Simulation summary

Q: What does r2SCAN give for NaCuZrTe2S (space group C2/m)?
A: The energy above the hull (EAH) is 30 meV per atom, the cohesive energy is 4.07 eV per atom, the DOS at the Fermi level is 0.11 per eV per atom, the band-structure Sommerfeld coefficient γ_band is 1.62 mJ/(mol K²), the ρ_calc is 5.26 g/cc and the formation energy per atom including spin-orbit coupling is -1.035 eV per atom.

Q: What does r2SCAN give for Ti3IrPtIn3 (space group P-6)?
A: The energy above the hull (EAH) is 2 meV per atom, the cohesive energy is 4.88 eV per atom, the DOS at the Fermi level is 0.49 per eV per atom, the band-structure Sommerfeld coefficient γ_band is 9.12 mJ/(mol K²), the ρ_calc is 10.16 g/cc and the formation energy per atom including spin-orbit coupling is -0.624 eV per atom.

Task: estimate the r2SCAN result for La2RuPdC (space group P4/mmm).
Answer: energy above the hull (EAH) 88 meV per atom, cohesive energy 5.61 eV per atom, DOS at the Fermi level 0.50 per eV per atom, band-structure Sommerfeld coefficient γ_band 5.90 mJ/(mol K²) and ρ_calc 7.61 g/cc

Task: estimate the r²SCAN+rVV10 result for CrTe2 (space group P6_3mc).
Answer: energy above the hull (EAH) 29 meV per atom, cohesive energy 3.27 eV per atom, DOS at the Fermi level 0.44 per eV per atom, band-structure Sommerfeld coefficient γ_band 3.12 mJ/(mol K²), ρ_calc 6.45 g/cc and formation energy per atom including spin-orbit coupling -0.357 eV per atom

Q: What does r2SCAN give for Ti2Pt3Cu2 (space group C2/m)?
A: The energy above the hull (EAH) is 73 meV per atom, the cohesive energy is 5.57 eV per atom, the DOS at the Fermi level is 0.49 per eV per atom, the band-structure Sommerfeld coefficient γ_band is 7.98 mJ/(mol K²), the ρ_calc is 13.35 g/cc and the formation energy per atom including spin-orbit coupling is -0.678 eV per atom.

Task: estimate the r2SCAN result for Ca3Au7Si4 (space group C2/m).
Answer: energy above the hull (EAH) 41 meV per atom, cohesive energy 4.01 eV per atom, DOS at the Fermi level 0.31 per eV per atom, band-structure Sommerfeld coefficient γ_band 10.1 mJ/(mol K²), ρ_calc 10 g/cc and formation energy per atom including spin-orbit coupling -0.543 eV per atom

Task: estimate the r2SCAN result for Rb2Ta(IO3)6 (space group R-3).
Answer: energy above the hull (EAH) 45 meV per atom, cohesive energy 3.37 eV per atom, DOS at the Fermi level 0.23 per eV per atom, band-structure Sommerfeld coefficient γ_band 14.6 mJ/(mol K²), ρ_calc 5.26 g/cc and formation energy per atom including spin-orbit coupling -0.837 eV per atom

Task: estimate the r2SCAN result for CaLa6Y (space group P4/mmm).
Answer: energy above the hull (EAH) 12 meV per atom, cohesive energy 3.71 eV per atom, DOS at the Fermi level 0.70 per eV per atom, band-structure Sommerfeld coefficient γ_band 13.12 mJ/(mol K²) and ρ_calc 5.14 g/cc

Q: What does r2SCAN give for Ba2Pt4ZnGe3 (space group P-4m2)?
A: The energy above the hull (EAH) is 66 meV per atom, the cohesive energy is 4.78 eV per atom, the DOS at the Fermi level is 0.56 per eV per atom, the band-structure Sommerfeld coefficient γ_band is 13.1 mJ/(mol K²), the ρ_calc is 10.68 g/cc and the formation energy per atom including spin-orbit coupling is -0.766 eV per atom.

Task: estimate the r2SCAN result for Y2Cu3AuGa4 (space group P-4m2).
Answer: energy above the hull (EAH) 30 meV per atom, cohesive energy 4.01 eV per atom, DOS at the Fermi level 0.43 per eV per atom, band-structure Sommerfeld coefficient γ_band 10.1 mJ/(mol K²), ρ_calc 8.05 g/cc and formation energy per atom including spin-orbit coupling -0.543 eV per atom

Q: What does r2SCAN give for NbCuAl (space group I4mm)?
A: The energy above the hull (EAH) is 106 meV per atom, the cohesive energy is 4.90 eV per atom, the DOS at the Fermi level is 0.42 per eV per atom, the band-structure Sommerfeld coefficient γ_band is 2.94 mJ/(mol K²) and the ρ_calc is 6.91 g/cc.

Task: estimate the r2SCAN result for AgGa6Al5 (space group C2/m).
Answer: energy above the hull (EAH) 117 meV per atom, cohesive energy 3.05 eV per atom, DOS at the Fermi level 0.32 per eV per atom, band-structure Sommerfeld coefficient γ_band 9.0 mJ/(mol K²) and ρ_calc 5.27 g/cc